When triclinic C8H12O4 (P-1, #2) is calculated with r2SCAN+rVV10, the hole mass (at 10° from a) is 6.7 m_e and the hole mass (at 3° from c) is 14 m_e.

When tetragonal Ir1 Rh3 Zr4 (I4/mmm, #139) is calculated with r2SCAN meta-GGA, the plasma frequency is 5.75 eV, the rms Fermi velocity is 5.25 ×10⁵ m/s, the resistivity times mean free path is 8.12 ×10⁻¹⁶ Ω m², the lowest plasma frequency is 5.72 eV, the highest plasma frequency is 5.80 eV and the resistivity times mean free path along best axis is 8.04 ×10⁻¹⁶ Ω m².

When orthorhombic Ag5 Al1 Mg6 (Immm, #71) is calculated with r2SCAN meta-GGA, the elastic constant (C44) is 59.1 GPa, the elastic constant (C55) is 12.5 GPa and the elastic constant (C66) is 61.7 GPa.

We ran DFT (PBEsol) on monoclinic AlNbO4 and found that its lowest optical phonon at the zone centre (negative if imaginary) is 120.2 cm⁻¹, its mean electronic relative permittivity is 4.192 and its long-wavelength refractive index (mean over directions) is 2.047.